Ge6 Mn6 Zr1 in P6/mmm by r²SCAN → magnetic moment 0.00 μB per atom